DFT results

Ca2BiCrO6 (No. 11), at a temperature of 600 K | r2SCAN+U | frequency below which phonons contribute 50% of κL: 61 cm-1 | frequency below which phonons contribute 90% of κL: 275 cm-1
rock-salt NaCl (Fm-3m) | r2SCAN | average on-site IFC (Na): 36 N/m | average on-site IFC (Cl): 45 N/m
Cu2CaSnSe3S (No. 8) | HSE06 | volume per atom: 25.2 Å^3/atom
BaPdH4 (No. 63) | r2SCAN | dNN(Pd–H): 1.70 angstrom | dNN(Ba–H): 2.64 angstrom